First-principles data

DFT (r2SCAN) gives Fe6IrSi in No. 123 a ΔE_hull of 72 meV/atom, a cohesive energy of 5.11 eV/atom, an electronic density of states at the Fermi level N(EF) of 0.77 per eV per atom, an unenhanced Sommerfeld coefficient γ of 14.48 mJ/(mol K²), a density of 9.53 g/cm3 and a ΔEf with SOC of -0.137 eV/atom.
DFT (r2SCAN) predicts that Hf2ZrIr2In3 in No. 38 has a ΔE_hull of 0.0 meV/atom, a cohesive energy of 5.69 eV/atom, an electronic density of states at the Fermi level N(EF) of 0.31 per eV per atom, an unenhanced Sommerfeld coefficient γ of 5.92 mJ/(mol K²), a density of 12.3 g/cm3 and a ΔEf with SOC of -0.706 eV/atom.
HSE06, harmonic, at constant volume predicts that Ba4SrFeOs2O12 in No. 12 has a CV (298 K, harmonic, HSE06) of 408 J/(mol K).
DFT (r2SCAN) predicts that VMn2Ga5 in I4/mmm has a ΔE_hull of 81 meV/atom, a cohesive energy of 3.34 eV/atom, an electronic density of states at the Fermi level N(EF) of 0.41 per eV per atom, an unenhanced Sommerfeld coefficient γ of 7.68 mJ/(mol K²) and a density of 7.32 g/cm3.